Computed values

crystal	symmetry	functional	remark	ΔE_mix vs. Immm Sc2Se2Te and Immm Ga2Se2Te [meV/atom]
Sc3GaSe4Te2	C2	rev-vdW-DF2	doubtful: the cell and its end members may not have kept one structure	49.92